Calculated properties

According to HSE, Si on As's site next to a vacancy of As in cubic BAs (F-43m) (remark: Si_As–v_As(0) can rearrange into a lower defect; v_As(+1) can rearrange into a lower defect) has a pair binding energy for p-type limit, EF = Ev (> 0 is attractive) of 0.47 eV.
According to PBE0, a C_{Si}-As_{Si} pair in α-quartz silica (remark: the host may rearrange around As_Si–C_Si(-1)) has a pair binding energy for As_{Si}^{-1} + C_{Si}^{0} -> (As_{Si}-C_{Si})^{-1} (> 0 is attractive) of 1.47 eV.
According to r²SCAN, a H_{i}-Vac_{Sn} pair in tetragonal rutile tin dioxide (remark: the host may rearrange around v_Sn–H_i(0); v_Sn–H_i can rearrange into a lower defect; the host may rearrange around v_Sn(-1); v_Sn can rearrange into a lower defect) has a pair binding energy for Vac_{Sn}^{-1} + H_{i}^{+1} -> (Vac_{Sn}-H_{i})^{0} (> 0 is attractive) of 2.34 eV.
According to HSE, a Mg_{Ti}-Mg_{Ti} pair in rutile (titanium dioxide) (remark: sensitive to the host's soft mode; the host may rearrange around Mg_Ti–Mg_Ti(0)) has a pair binding energy for Fermi level at the host's own trapped hole's level (> 0 is attractive) of 0.93 eV and a pair binding energy for neutral defects (> 0 is attractive) of 0.93 eV.
At the HSE level, an O_{i}-N_{i} pair in 4H-silicon carbide (remark: N_i–O_i can rearrange into a lower defect; N_i can rearrange into a lower defect) shows a pair binding energy for N_{i}^{+1} + O_{i}^{+1} -> (N_{i}-O_{i})^{+2} (> 0 is attractive) of 2.18 eV and a pair binding energy for N_{i}^{-1} + O_{i}^{0} -> (N_{i}-O_{i})^{-1} (> 0 is attractive) of 1.93 eV.
At the r²SCAN level, a Zr_{Ga}-S_{O} pair in monoclinic gallium(III) oxide (remark: S_O–Zr_Ga(+5) may not be converged; the host may rearrange around S_O–Zr_Ga(+5); S_O(+4) may not be converged; the host may rearrange around S_O(+4)) shows a pair binding energy for S_{O}^{+4} + Zr_{Ga}^{+1} -> (S_{O}-Zr_{Ga})^{+5} (> 0 is attractive) of -1.39 eV.
According to HSE, O on P's site next to interstitial H in zinc-blende InP (F-43m) has a pair binding energy for O_{P}^{+1} + H_{i}^{+1} -> (O_{P}-H_{i})^{+2} (> 0 is attractive) of 0.79 eV.
According to r²SCAN, N on O's site next to Si on Hf's site in HfSiO4 (I41/amd) has a pair binding energy for N_{O}^{+3} + Si_{Hf}^{0} -> (N_{O}-Si_{Hf})^{+3} (> 0 is attractive) of 3.81 eV, a pair binding energy for N_{O}^{+1} + Si_{Hf}^{0} -> (N_{O}-Si_{Hf})^{+1} (> 0 is attractive) of 1.59 eV, a pair binding energy for N_{O}^{0} + Si_{Hf}^{0} -> (N_{O}-Si_{Hf})^{0} (> 0 is attractive) of 0.79 eV, a pair binding energy for N_{O}^{-1} + Si_{Hf}^{0} -> (N_{O}-Si_{Hf})^{-1} (> 0 is attractive) of 0.85 eV, a pair binding energy for N_{O}^{-1} + Si_{Hf}^{-1} -> (N_{O}-Si_{Hf})^{-2} (> 0 is attractive) of 0.55 eV and a pair binding energy for N_{O}^{-1} + Si_{Hf}^{-2} -> (N_{O}-Si_{Hf})^{-3} (> 0 is attractive) of -0.20 eV.
At the r²SCAN level, a vacancy of Ga next to interstitial F in wurtzite GaN (P63mc) (remark: v_Ga–F_i(0) can rearrange into a lower defect; v_Ga–F_i can rearrange into a lower defect; F_i can rearrange into a lower defect) shows a pair binding energy for Vac_{Ga}^{+1} + F_{i}^{-1} -> (Vac_{Ga}-F_{i})^{0} (> 0 is attractive) of 2.73 eV.
At the HSE level, a Ge_{La}-Ge_{La} pair in hexagonal lanthana (P-3m1) shows a pair binding energy for Ge_{La}^{+1} + Ge_{La}^{+1} -> (Ge_{La}-Ge_{La})^{+2} (> 0 is attractive) of -0.13 eV, a pair binding energy for Ge_{La}^{-1} + Ge_{La}^{+1} -> (Ge_{La}-Ge_{La})^{0} (> 0 is attractive) of 0.69 eV and a pair binding energy for Ge_{La}^{-1} + Ge_{La}^{-1} -> (Ge_{La}-Ge_{La})^{-2} (> 0 is attractive) of 0.35 eV.
At the HSE level, a Vac_{Si}-B_{Si} pair in zinc blende GeSi (F-43m) (an ordered alloy) (remark: B_Si–v_Si(+1) can rearrange into a lower defect; B_Si–v_Si can rearrange into a lower defect; B_Si(-1) can rearrange into a lower defect) shows a pair binding energy for p-type limit, EF = Ev (> 0 is attractive) of 0.60 eV.
At the HSE level, Ga on As's site next to O on As's site in zinc-blende GaAs (F-43m) shows a pair binding energy for Ga_{As}^{0} + O_{As}^{+1} -> (Ga_{As}-O_{As})^{+1} (> 0 is attractive) of 0.48 eV, a pair binding energy for Ga_{As}^{-1} + O_{As}^{+1} -> (Ga_{As}-O_{As})^{0} (> 0 is attractive) of 0.62 eV and a pair binding energy for Ga_{As}^{-2} + O_{As}^{+1} -> (Ga_{As}-O_{As})^{-1} (> 0 is attractive) of 0.85 eV.
At the HSE level, a N_{O}-Ga_{Zn} pair in zinc oxide shows a pair binding energy for EF = Ev + Eg/2 (> 0 is attractive) of 0.85 eV, a pair binding energy for n-type limit, EF = Ec (> 0 is attractive) of 0.98 eV and a pair binding energy for neutral defects (> 0 is attractive) of 2.12 eV.
At the PBE0 level, a Nb_{Hf}-N_{O} pair in monoclinic hafnia shows a pair binding energy for N_{O}^{+4} + Nb_{Hf}^{+1} -> (N_{O}-Nb_{Hf})^{+5} (> 0 is attractive) of -0.80 eV, a pair binding energy for N_{O}^{+2} + Nb_{Hf}^{+1} -> (N_{O}-Nb_{Hf})^{+3} (> 0 is attractive) of -0.40 eV, a pair binding energy for N_{O}^{-1} + Nb_{Hf}^{+1} -> (N_{O}-Nb_{Hf})^{0} (> 0 is attractive) of 0.71 eV, a pair binding energy for N_{O}^{-1} + Nb_{Hf}^{0} -> (N_{O}-Nb_{Hf})^{-1} (> 0 is attractive) of 0.14 eV and a pair binding energy for N_{O}^{-1} + Nb_{Hf}^{-1} -> (N_{O}-Nb_{Hf})^{-2} (> 0 is attractive) of -0.24 eV.
At the HSE level, a Ga_{Mg}-Ga_{Mg} pair in magnesium oxide shows a pair binding energy for Ga_{Mg}^{+1} + Ga_{Mg}^{+1} -> (Ga_{Mg}-Ga_{Mg})^{+2} (> 0 is attractive) of -0.43 eV, a pair binding energy for Ga_{Mg}^{-1} + Ga_{Mg}^{+1} -> (Ga_{Mg}-Ga_{Mg})^{0} (> 0 is attractive) of 0.42 eV and a pair binding energy for Ga_{Mg}^{-1} + Ga_{Mg}^{-1} -> (Ga_{Mg}-Ga_{Mg})^{-2} (> 0 is attractive) of -0.12 eV.
According to HSE, a Vac_{In}-Sn_{Ga} pair in IGZO (P2/m) (an ordered alloy) (remark: Sn_Ga–v_In(0) can rearrange into a lower defect; Sn_Ga–v_In can rearrange into a lower defect; the host may rearrange around v_In(0)) has a pair binding energy for neutral defects (> 0 is attractive) of 1.92 eV.
According to PBE0, a Mg_{B}-C_{N} pair in h-boron nitride (P63/mmc) (remark: C_N–Mg_B(-2) has rearranged away from the named sites) has a pair binding energy for C_{N}^{-1} + Mg_{B}^{-1} -> (C_{N}-Mg_{B})^{-2} (> 0 is attractive) of 0.43 eV.
According to r²SCAN, a N_{O}-C_{O} pair in monoclinic zirconium dioxide (P21/c) (remark: a level of C_O–N_O may be missing) has a pair binding energy for C_{O}^{+3} + N_{O}^{-1} -> (C_{O}-N_{O})^{+2} (> 0 is attractive) of 2.69 eV, a pair binding energy for C_{O}^{+2} + N_{O}^{-1} -> (C_{O}-N_{O})^{+1} (> 0 is attractive) of 2.48 eV and a pair binding energy for C_{O}^{-2} + N_{O}^{-1} -> (C_{O}-N_{O})^{-3} (> 0 is attractive) of -0.40 eV.
According to HSE, a Vac_{Ge}-F_{O} pair in hexagonal germania (remark: F_O–v_Ge(+1) can rearrange into a lower defect; F_O–v_Ge can rearrange into a lower defect; v_Ge can rearrange into a lower defect) has a pair binding energy for F_{O}^{+1} + Vac_{Ge}^{0} -> (F_{O}-Vac_{Ge})^{+1} (> 0 is attractive) of 2.41 eV.
According to HSE, B on Ge's site next to interstitial F in diamond-cubic Ge (Fd-3m) has a pair binding energy for B_{Ge}^{-1} + F_{i}^{+1} -> (B_{Ge}-F_{i})^{0} (> 0 is attractive) of 0.79 eV and a pair binding energy for B_{Ge}^{-1} + F_{i}^{-1} -> (B_{Ge}-F_{i})^{-2} (> 0 is attractive) of -0.27 eV.
According to HSE, a Vac_{Hf}-W_{Hf} pair in HZO (Pc) (an ordered alloy) (remark: the host may rearrange around W_Hf–v_Hf(+1); W_Hf–v_Hf can rearrange into a lower defect; the host may rearrange around v_Hf(-1); v_Hf can rearrange into a lower defect; a level of W_Hf–v_Hf may be missing) has a pair binding energy for W_{Hf}^{+2} + Vac_{Hf}^{-1} -> (W_{Hf}-Vac_{Hf})^{+1} (> 0 is attractive) of 0.87 eV.
At the r²SCAN level, a Si_{Al}-N_{O} pair in α-aluminum oxide (remark: N_O–Si_Al(+4) may not be converged) shows a pair binding energy for N_{O}^{+3} + Si_{Al}^{+1} -> (N_{O}-Si_{Al})^{+4} (> 0 is attractive) of -1.03 eV.
According to PBE0, a F_{O}-F_{O} pair in bromellite (beryllium oxide) (remark: F_O–F_O(-4) may not be converged; the host may rearrange around F_O–F_O(-4); some electrons of F_O(-3) may be the host's own) has a pair binding energy for F_{O}^{-3} + F_{O}^{-1} -> (F_{O}-F_{O})^{-4} (> 0 is attractive) of 1.23 eV.
At the HSE level, N on O's site next to N on O's site in Si2N2O (Cmc21) shows a pair binding energy for p-type limit, EF = Ev (> 0 is attractive) of 2.13 eV, a pair binding energy for EF = Ev + Eg/2 (> 0 is attractive) of -0.52 eV, a pair binding energy for n-type limit, EF = Ec (> 0 is attractive) of -0.52 eV and a pair binding energy for neutral defects (> 0 is attractive) of 0.68 eV.
According to HSE, a H_{i}-O_{N} pair in aluminum nitride has a pair binding energy for O_{N}^{+1} + H_{i}^{+1} -> (O_{N}-H_{i})^{+2} (> 0 is attractive) of -0.60 eV and a pair binding energy for O_{N}^{+1} + H_{i}^{-1} -> (O_{N}-H_{i})^{0} (> 0 is attractive) of 0.99 eV.
At the HSE level, a Vac_{W}-Re_{W} pair in 2H-tungsten disulfide (remark: the donor level of Re_W is probably too deep) shows a pair binding energy for p-type limit, EF = Ev (> 0 is attractive) of 0.28 eV, a pair binding energy for EF = Ev + Eg/2 (> 0 is attractive) of 1.15 eV and a pair binding energy for neutral defects (> 0 is attractive) of 1.34 eV.
According to HSE, a F_{i}-F_{O} pair in bixbyite indium(III) oxide (remark: F_i can rearrange into a lower defect) has a pair binding energy for F_{O}^{+1} + F_{i}^{0} -> (F_{O}-F_{i})^{+1} (> 0 is attractive) of 0.20 eV and a pair binding energy for F_{O}^{+1} + F_{i}^{-1} -> (F_{O}-F_{i})^{0} (> 0 is attractive) of 0.87 eV.
According to r²SCAN, O on P's site next to a vacancy of P in zinc-blende GaP (F-43m) (remark: the host may rearrange around O_P–v_P(0); O_P–v_P can rearrange into a lower defect; v_P can rearrange into a lower defect) has a pair binding energy for O_{P}^{+1} + Vac_{P}^{-1} -> (O_{P}-Vac_{P})^{0} (> 0 is attractive) of 1.17 eV.
At the PBE0 level, an Al_{Si}-Al_{Si} pair in beta-silicon nitride (P63/m) shows a pair binding energy for Al_{Si}^{0} + Al_{Si}^{0} -> (Al_{Si}-Al_{Si})^{0} (> 0 is attractive) of 0.21 eV, a pair binding energy for Al_{Si}^{-1} + Al_{Si}^{0} -> (Al_{Si}-Al_{Si})^{-1} (> 0 is attractive) of 0.27 eV and a pair binding energy for Al_{Si}^{-1} + Al_{Si}^{-1} -> (Al_{Si}-Al_{Si})^{-2} (> 0 is attractive) of -0.74 eV.
At the HSE level, a Be_{C}-As_{C} pair in carbon (Fd-3m) shows a pair binding energy for p-type limit, EF = Ev (> 0 is attractive) of 2.65 eV, a pair binding energy for EF = Ev + Eg/2 (> 0 is attractive) of 2.33 eV, a pair binding energy for n-type limit, EF = Ec (> 0 is attractive) of 2.13 eV and a pair binding energy for neutral defects (> 0 is attractive) of 6.22 eV.
According to HSE, a Vac_{O}-Zr_{Y} pair in cubic yttria has a pair binding energy for Zr_{Y}^{+1} + Vac_{O}^{+2} -> (Zr_{Y}-Vac_{O})^{+3} (> 0 is attractive) of -0.47 eV, a pair binding energy for Zr_{Y}^{+1} + Vac_{O}^{+1} -> (Zr_{Y}-Vac_{O})^{+2} (> 0 is attractive) of -0.28 eV, a pair binding energy for Zr_{Y}^{+1} + Vac_{O}^{0} -> (Zr_{Y}-Vac_{O})^{+1} (> 0 is attractive) of 0.15 eV, a pair binding energy for Zr_{Y}^{0} + Vac_{O}^{0} -> (Zr_{Y}-Vac_{O})^{0} (> 0 is attractive) of 0.33 eV, a pair binding energy for Zr_{Y}^{-1} + Vac_{O}^{0} -> (Zr_{Y}-Vac_{O})^{-1} (> 0 is attractive) of 0.36 eV and a pair binding energy for Zr_{Y}^{-1} + Vac_{O}^{-1} -> (Zr_{Y}-Vac_{O})^{-2} (> 0 is attractive) of 0.17 eV.
According to r²SCAN, a Pt_{Si}-Bi_{Si} pair in silicon has a pair binding energy for Bi_{Si}^{+1} + Pt_{Si}^{0} -> (Bi_{Si}-Pt_{Si})^{+1} (> 0 is attractive) of 0.08 eV and a pair binding energy for Bi_{Si}^{+1} + Pt_{Si}^{-1} -> (Bi_{Si}-Pt_{Si})^{0} (> 0 is attractive) of 0.40 eV.